DFT results

At the PET-OMAD-S (machine-learned potential) level, ZrNbN2 (space group P-6m2) shows a cell volume (4 atoms) of 44.17 Å³.